Calculated properties

formula  symmetry  case  method  average distance from Na to its 4 nearest neighbors [Å]  average distance from Li to its 4 nearest neighbors [Å]
NaLiCa₂AsP  Pm  2/2 SL  r2SCAN  2.949  2.860